DFT results

Calculations on the Sr3SnO(110) (Pm-3m)/ZnSe(110) (F-43m) interface with r²SCAN+rVV10 yield a shortest distance across the interface of 2.46 Å and an interface dipole potential of -2.17 eV.